compound, space group, method, result
Sr3Zn4Si2, C2/m, PET-OMat-S (machine-learned potential), volume of the conventional unit cell (18 atoms) 447.0 Å³; volume per atom 24.83 Å³
NaReNiP2, I-4m2, r²SCAN, volume of the conventional unit cell 174.2 Å³; number of formula units Z 2
ScPtPd2, P4/mmm, LDA, volume of the conventional unit cell 59.68 Å³; number of atoms in the cell 4
Zn2PtO4, Imma, HSE, volume of the conventional unit cell 313.0 Å³; number of formula units Z 4